Simulation summary

- Li₃NiIn₂O₆ (C2/m, #12): r2SCAN+U distance to the next valence band of its spin 0.72 eV